Calculated properties

## lithium indium bismuth sulfide LiIn2BiS2 (space group I-4m2)
DFT-LDA results
calculated energy gap: 0.00 eV